A neutral Ni vacancy (V_Ni) in monoclinic lutetium nickelate (site 2a at 0 0 0, Ni-rich) was studied in r²SCAN+U, where its change of net moment equals -4 μB.
Within DFT-r2SCAN, Be2CdSe3 in Fdd2 (at 300 K) is found to have a cubic forces at classical thermal displacements percent of harmonic of 18, a four phonon percent of heat carrying phonons scattering of 8 and a tunnelling percent of conductivity of 4.
AlZn6 in P4/nbm was studied in DFT-r2SCAN, where its mean Bader charge (Zn) equals -0.10 e and its mean Bader charge (Al) equals 0.60 e.
Within DFT-r2SCAN, V2InBiO8 in P-3m1 (remark: has imaginary modes) is found to have a most imaginary phonon frequency of -80 cm-1, a highest phonon frequency of 1008 cm-1 and a highest longitudinal phonon frequency at gamma of 1007 cm-1.
Pd2RuY8 in C2/m was studied in DFT-r2SCAN, where its mean Bader basin volume (Y) equals 20.7 Å³, its mean Bader basin volume (Ru) equals 44.2 Å³ and its mean Bader basin volume (Pd) equals 38.7 Å³.
Within DFT-r2SCAN, Al12Nb in Im-3 is found to have a reflectance (450 nm) of 72 %, a reflectance (550 nm) of 70 %, a reflectance (633 nm) of 73 % and a reflectance (650 nm) of 73 %.
cubic bismuth stannate (110) deposited on cubic tin telluride (110) was studied in r²SCAN+rVV10, where its work of separation equals 0.45 J/m² and its shortest distance across equals 2.18 Å.
Sc2CeRb2S6 in C2/m was studied in r²SCAN+rVV10, where its energy above hull equals 19 meV/atom, its cohesive energy equals 5.02 eV/atom and its density equals 3.29 g/cm³.
Within DFT-HSE06, MnS2 in P63mc is found to have a calculated layer band gap of 0.96 eV.
Within r²SCAN+SOC, hole-type charge carriers in half-Heusler yttrium palladium bismuthide in F-43m (remark: The undoped crystal's own electrons and holes change the coefficient by 10 μV/K or more up to 10¹⁹ per cm³ at 300 K, up to 10²⁰ at 600 K and up to 10²⁰ at 900 K, and the second set's often at heavier doping and lower temperature too. Those values, of which some even have their sign reversed, hang on the gap, and on giving electrons and holes the same relaxation time. HSE06 gives these bands a gap of 0.12 eV) is found to have a highest power factor over relaxation time (300 K) of 3.5 ×10¹⁰ W/(m K² s), a highest power factor over relaxation time (600 K) of 9.4 ×10¹⁰ W/(m K² s) and a highest power factor over relaxation time (900 K) of 17 ×10¹⁰ W/(m K² s).
Electrons in pseudocubic Si3P4 in P-43m was studied in r²SCAN+SOC (remark: The undoped crystal's own electrons and holes change the coefficient by 10 μV/K or more up to 10¹⁸ per cm³ at 600 K and up to 10¹⁹ at 900 K, and the second set's often at heavier doping and lower temperature too. Those values hang on the gap, and on giving electrons and holes the same relaxation time. r2SCAN usually makes a gap too narrow. HSE06 gives these bands a gap of 1.02 eV), where its Seebeck coefficient at 300 K (doping 1e+18 per cm³) equals -494 μV/K, its Seebeck coefficient at 300 K (doping 1e+19 per cm³) equals -298 μV/K, its Seebeck coefficient at 300 K (doping 1e+20 per cm³) equals -123 μV/K and its Seebeck coefficient at 300 K (doping 1e+21 per cm³) equals -36 μV/K.
Within DFT-r2SCAN, GaAlN2 in P4/nmm (+0.8% biaxial strain in the (001) plane) is found to have a calculated smallest direct gap of 2.728 eV.
The (1 0 0) facet of CdSrGe in Pnma (terminated by Sr over Cd) was studied in DFT-r2SCAN, where its work function equals 1.80 eV.
PtNi2Mn in P4/mmm was studied in DFT-r2SCAN (remark: metallic, and in good metals electrons carry most of the heat), where its bulk over shear modulus equals 1.96, its longitudinal sound speed equals 5.19 km/s, its transverse sound speed equals 2.86 km/s, its mean sound speed equals 3.19 km/s, its Debye temperature equals 408 K and its minimum lattice thermal conductivity equals 1.1 W/(m K).
TlAlSe2 in I4/mcm was studied in DFT-HSE06, where its electronic permittivity equals 7.48, its refractive index equals 2.73, its birefringence equals 0.117, its reflectance below the gap equals 0.216 and its electronic polarisability equals 16.9 Å³ per formula unit.
Within DFT-r2SCAN, a neutral Zn vacancy (V_Zn) (site 2 of 3) in Zn3Cu4Mg in P4/mmm (32-atom cell) (remark: doubtful: the result may have an error that comes from the set-up or the analysis) is found to have a mean outward shift of the defect site's first shell of neighbours of -0.001 Å.